crystal; symmetry; method; remark; result
TiO₂–MgO glass (88 mol% TiO₂, 12 mol% MgO); -; r2SCAN+rVV10; a learned potential made the glass; density d 3.86 g/cc
Sr₂Zn₄In₃Ge; P4̄m2; DFT (r2SCAN); -; ρ_calc 6.13 g/cc
YTh₃; C2/m; r2SCAN+rVV10; -; "ρ_calc 10.33 g/cc; decomposition energy ΔE_d (compound minus competing phases) 49 meV atom⁻¹; energy of cohesion 5.80 eV/atom; electronic DOS g(E_F) 1.31 per eV per atom"
PbTa₂S₇; C2/m; r2SCAN+rVV10; -; "ρ_calc 6.61 g/cc; energy of cohesion 4.93 eV/atom; electronic DOS g(E_F) 0.187 per eV per atom"
NiSn(BO₃)₂; R3̄; DFT (r2SCAN); -; "ρ_calc 5.19 g/cc; decomposition energy ΔE_d (compound minus competing phases) -26 meV atom⁻¹; energy of cohesion 5.84 eV/atom"
CoSn₂Si₂; P3̄m1; DFT (r2SCAN); -; "ρ_calc 5.21 g/cc; decomposition energy ΔE_d (compound minus competing phases) 263 meV atom⁻¹; energy of cohesion 4.09 eV/atom; electronic DOS g(E_F) 0.40 per eV per atom"
Fe₃Rh₄Cd; Im3̄m; DFT (r2SCAN); -; "ρ_calc 10.12 g/cc; decomposition energy ΔE_d (compound minus competing phases) 99 meV atom⁻¹; energy of cohesion 4.76 eV/atom; electronic DOS g(E_F) 0.31 per eV per atom"
Ta3Mo3C; P21/m; DFT (r2SCAN); -; "ρ_calc 13.11 g/cc; decomposition energy ΔE_d (compound minus competing phases) 82 meV atom⁻¹"